Computed values

Within GGA-PBE, Rh₂NpSi₂ (space group I4/mmm) is found to have a unit-cell volume of 165.3 Å³, a number of atoms in the cell of 10 and a volume per atom of 16.53 Å³.

Within GGA-PBEsol, Pb₂MgCaP₄ (space group I4̄) is found to have a unit-cell volume of 452.0 Å³ and a number of atoms in the cell of 16.

Within r²SCAN, Cu₄ZrCa₂ (space group R3̄m) is found to have a unit-cell volume (hexagonal axes, Z = 3) of 464.7 Å³ and a volume per atom of 22.13 Å³.

BaPd2As2 (space group P4/mmm) was studied in r²SCAN, where its unit-cell volume (Z = 1) equals 111.5 Å³.